DFT results

Q: What does r²SCAN give for Mn4Ir7Ge6 (space group Im-3m) (remark: the magnetic order is undecided)?
A: The total spin moment per formula unit is 18.48 μB.

Task: estimate the r²SCAN result for Ba4Ge3O10 (space group C2/c).
Answer: net moment per formula unit 0.00 μB

Q: What does r²SCAN give for NaTi2Ni3Sb3 (space group Imm2)?
A: The net magnetic moment is 0.00 μB per formula unit.

Q: What does r²SCAN give for inverse Heusler Mn2CoSi (space group F-43m)?
A: The total spin moment is 3.0 μB per formula unit.

Task: estimate the r²SCAN result for BaCu (space group P63/mmc).
Answer: total magnetic moment per formula unit 0.00 μB

Task: estimate the HSE06 result for FeTeO4 (space group Cmmm) (remark: not the ground state).
Answer: magnetic moment 4.19 μB/formula unit

Task: estimate the vdW-DF3-opt2 result for Na4Bi3 (space group Pmmm).
Answer: total magnetic moment 0.00 μB per formula unit

Task: estimate the r²SCAN result for LiMgMn2Ge2 (space group P4mm).
Answer: total magnetic moment 0.00 μB/formula unit

Task: estimate the PBE+U result for BaFePO5 (space group C2) (remark: another spin order may be lower).
Answer: total magnetic moment 1.66 μB per formula unit

Q: What does r²SCAN+SOC give for Ni2AuCu (space group P4/mmm) (remark: another spin order may be lower)?
A: The magnetic moment is 1.11 μB per formula unit.

Task: estimate the r²SCAN result for WCrB2 (space group Amm2).
Answer: total magnetic moment per formula unit 0.00 μB

Task: estimate the r²SCAN+rVV10 result for LiSc3O4 (space group Pm-3m).
Answer: total spin moment 0.00 μB/formula unit

Q: What does r²SCAN+rVV10 give for ScGeSe3 (space group Cmc21)?
A: The total magnetic moment is 0.00 μB/formula unit.

Q: What does r²SCAN+rVV10 give for Sc3BBi (space group Pm-3m)?
A: The total magnetic moment is 0.00 μB per formula unit.

Task: estimate the PBEsol result for Zr5Sn3 (space group P63/mcm).
Answer: total magnetic moment 0.00 μB per formula unit

Task: estimate the r²SCAN+rVV10 result for Cs2HgSbCl6 (space group Fm-3m).
Answer: net magnetic moment 0.00 μB/formula unit

Q: What does r²SCAN give for Ba3Ru2As2F4 (space group I4/mmm)?
A: The net magnetic moment is 0.00 μB/formula unit.

Q: What does r²SCAN give for RbOH (space group P31)?
A: The magnetic moment per formula unit is 0.00 μB.

Task: estimate the r²SCAN+rVV10 result for In3Ga4AlSe12S8 (space group P2).
Answer: magnetic moment 0.00 μB per formula unit

Task: estimate the HSE06 result for Sr7Bi2O12 (space group R32).
Answer: magnetic moment 0.00 μB per formula unit

Task: estimate the HSE06+D3 result for KLiTe (space group P4/nmm).
Answer: total magnetic moment per formula unit 0.00 μB

Task: estimate the r²SCAN result for PrMg2PdPb (space group I4/mmm) (remark: 4f moments left out).
Answer: net magnetic moment 0.00 μB per formula unit

Task: estimate the r²SCAN+rVV10 result for CsAgBr2 (space group P-4m2).
Answer: magnetic moment per formula unit 0.00 μB

Q: What does r²SCAN give for Zr5Pt3 (space group P63/mcm)?
A: The total spin moment per formula unit is 0.00 μB.

Q: What does PBEsol give for Mn3N (space group P6322) (remark: other calculations of this phase find no net moment)?
A: The total magnetic moment is 2.58 μB per formula unit.

Task: estimate the LDA result for Pt3Fe (space group P4/mmm).
Answer: magnetic moment 0.00 μB per formula unit

Q: What does r²SCAN give for Ag2MgSiSeS3 (space group Cm)?
A: The total spin moment per formula unit is 0.00 μB.

Q: What does PBE give for Gd4ZnAl (space group I422)?
A: The total magnetic moment is 32.8 μB per formula unit.

Q: What does PBE give for TiVO4 (space group Pc)?
A: The magnetic moment is 1.00 μB/formula unit.

Q: What does PBEsol give for Co3Ir (space group P63/mmc)?
A: The net moment is 4.88 μB/formula unit.

Q: What does r²SCAN give for Hf2VCrSi2 (space group P-4m2)?
A: The total magnetic moment per formula unit is 0.00 μB.

Task: estimate the r²SCAN result for WTeO5 (space group P21).
Answer: magnetic moment 0.00 μB per formula unit